{"formula": "cubic SRO (SrRuO3)", "sg": "Pm3̄m", "xc": "PBEsol+DMFT", "Sommerfeld constant [mJ/(mol K²)]": 38.430, "lab value": "SrRuO3 (Pnma): Sommerfeld coefficient = 33 mJ/(mol K²)"}
{"formula": "aluminum iodate (Al(IO3)3)", "sg": "P6₃", "xc": "r2SCAN meta-GGA", "vibrational contribution to the entropy at 50 K [J/(mol K)]": 25, "vibrational contribution to the entropy at 100 K [J/(mol K)]": 78, "vibrational contribution to the entropy at 200 K [J/(mol K)]": 182, "vibrational contribution to the entropy at 298 K [J/(mol K)]": 269, "vibrational contribution to the entropy at 600 K [J/(mol K)]": 459, "vibrational contribution to the entropy at 1000 K [J/(mol K)]": 615}